r2SCAN gives Ru2La6N in P21/c an energy above hull (E_hull) of 25 meV per atom, a cohesive energy of the solid of 5.10 eV per atom, a total DOS at the Fermi energy of 0.76 per eV per atom, an unenhanced Sommerfeld coefficient γ of 16.11 mJ/(mol K²) and a D_calc of 7.06 g/cm^3.